Simulation summary

crystal	space group	system	method	remark	substitution energy [eV]
monoclinic In₃CuAu₂Y₂Ca	Cm, #8	Li-for-Au substitution, substitution level 1/6	SOGGA11	doubtful: it includes the strain energy of another functional's geometry	1.21
Y3ZnN	Pnma	Cu substituting for Zn, 1 in 8	PET-OMat-S (machine-learned potential)	-	0.50
Ti2Pt	I4/mmm	Ag substituting for Pt, 1 in 9	OFR2	doubtful: it includes the strain energy of another functional's geometry	2.13
cubic ZnRhSb	F-43m, #216	Bi-for-Sb substitution, substitution level 1/8	r²SCAN	-	0.70
Ag3In4Sn	P3m1	Pb substituting for In (next to 3 Ag and 9 In), 1 in 16	rev-vdW-DF2	doubtful: it includes the strain energy of another functional's geometry	0.23
TlSe-type InGaTe2	I4/mcm	Re substituting for Ga, 1 in 8	GGA-PBEsol	-	3.45
cubic zinc(II) sulfide	-	Ag-for-Zn substitution, substitution level 1/27	r²SCAN+D3(BJ)-ATM	-	2.73
Mo₂SSe₂Te	-	Cl-for-S substitution in a sheet, substitution level 1/6	GGA-PBEsol	doubtful: the cell isn't fully relaxed	1.29